Computed values

Task: estimate the HSE06 with spin–orbit coupling result for the AlAsP (P fraction 0.375)/ZnCdS (Zn fraction 0.4375) interface grown on Ge(110).
Answer: VBM of AlAs0.625P0.375 relative to Zn0.4375Cd0.5625S 1.01 eV, calculated bandgap of AlAs0.625P0.375 1.99 eV and calculated bandgap of Zn0.4375Cd0.5625S 2.50 eV

Q: What does a dielectric-dependent hybrid with spin–orbit coupling give for the Sr0.5Pb0.5SnO3/Sr0.5Pb0.5Zr0.75Ti0.25O3 interface grown on KTaO3(001)?
A: The VBM of Sr0.5Pb0.5SnO3 relative to Sr0.5Pb0.5Zr0.75Ti0.25O3 is -0.267 eV, the calculated bandgap of Sr0.5Pb0.5SnO3 is 3.373 eV and the calculated bandgap of Sr0.5Pb0.5Zr0.75Ti0.25O3 is 3.562 eV.

Task: estimate the a dielectric-dependent hybrid with spin–orbit coupling result for the CaSnO3/KNbO3 interface grown on PrScO3(001).
Answer: VBM of CaSnO3 relative to KNbO3 -0.864 eV, calculated bandgap of CaSnO3 4.611 eV and calculated bandgap of KNbO3 2.821 eV

Task: estimate the HSE06 with spin–orbit coupling result for the In0.875Al0.125As0.9375P0.0625/ZnS0.0625Se0.4375Te0.5 interface grown on InP(110).
Answer: VBM of In0.875Al0.125As0.9375P0.0625 relative to ZnS0.0625Se0.4375Te0.5 0.488 eV, calculated bandgap of In0.875Al0.125As0.9375P0.0625 0.678 eV and calculated bandgap of ZnS0.0625Se0.4375Te0.5 1.906 eV

Task: estimate the a dielectric-dependent hybrid with spin–orbit coupling result for the β-Al0.25In0.25Ga1.5O3/β-AlGaO3 interface grown on β-Ga2O3(001) (remark: this method failed a lab check: barrier for holes).
Answer: VBM of β-Al0.25In0.25Ga1.5O3 relative to β-AlGaO3 0.142 eV

Q: What does a dielectric-dependent hybrid with spin–orbit coupling give for the β-Al0.5In0.25Ga1.25O3/β-Al0.5In0.5GaO3 interface grown on β-Ga2O3(010) (remark: this method failed a lab check: barrier for holes)?
A: The VBM of β-Al0.5In0.25Ga1.25O3 relative to β-Al0.5In0.5GaO3 is -0.134 eV.

Q: What does a dielectric-dependent hybrid with spin–orbit coupling give for the CaZr0.25Sn0.75O3/SrTiO3 interface grown on SrTiO3(001)?
A: The VBM of CaZr0.25Sn0.75O3 relative to SrTiO3 is -0.982 eV, the calculated bandgap of CaZr0.25Sn0.75O3 is 5.956 eV and the calculated bandgap of SrTiO3 is 3.447 eV.